- Ba2Al3GaSe8 (space group Pm): PBEsol conventional cell volume 395.0 Å³, number of atoms in the cell 14, volume per atom 28.21 Å³